| formula | symmetry | case | functional | result |
|---|---|---|---|---|
| MoAu5 | P-62m | under biaxial strain of -1% in the (0001) plane | MACE-MPA-0 (machine-learned potential) | V/N 17.4 A^3/atom |
| (101) zircon-type calcium chromate surface | - | top layer O, then Cr, O and 2 O, from the bulk band edges | r²SCAN | CBM depth below vacuum 6.57 eV |